DFT results

With r2SCAN with HSE06 band edges, we obtain for ZnSe(110) contacted by Sr (remark: this method failed a lab check: a barrier's change between two contacts on one III–V crystal; this method failed a lab check: a barrier's change between two nitrides or other such compounds on Si or Ge) an Ec − EF at the interface of 0.670 eV and an EF − Ev at the interface of 1.62 eV.

Calculations on TaB on Ge(110) with r2SCAN with HSE06 band edges (remark: this method failed its lab check) yield an Ec − EF at the interface of 0.36 eV and an EF − Ev at the interface of 0.29 eV.

Calculations on a cubic CoSi(111) contact on trigonal CaO2H2(0001) with r2SCAN+rVV10 with HSE06 band edges (remark: this method failed a lab check: a barrier's change between two metals on one substrate) yield an Ec − EF at the interface of 0.98 eV and an EF − Ev at the interface of 5.16 eV.

Calculations on 4H-SiC(0001) contacted by VIr with r2SCAN with HSE06 band edges (remark: this method failed its lab check) yield an Ec − EF at the interface of 1.42 eV and an EF − Ev at the interface of 1.72 eV.

With r2SCAN with hybrid band edges, we obtain for amorphous Al2Si2O7 on InP (remark: a learned potential made the glass; this method failed its lab check) a conduction band step from InP to Al2Si2O7 of 4.414 eV and a valence band step from Al2Si2O7 to InP of 2.811 eV.

With r2SCAN+rVV10 with HSE06 band edges, we obtain for a tetragonal RuO2(110) contact on TiO2(110) (P42/mnm) (remark: this method failed a lab check: a barrier's change between two metals on one substrate) an Ec − EF at the interface of 1.67 eV and an EF − Ev at the interface of 1.71 eV.

With r2SCAN with HSE06 band edges, we obtain for 3C-SiC(001) contacted by NiAs (remark: this method failed its lab check) an Ec − EF at the interface of 0.69 eV and an EF − Ev at the interface of 1.53 eV.

Calculations on Si(001) contacted by Ca5Si3, with segregated Te with r2SCAN with HSE06 band edges (remark: this method failed its lab check) yield an Ec − EF at the interface of 0.67 eV and an EF − Ev at the interface of 0.45 eV.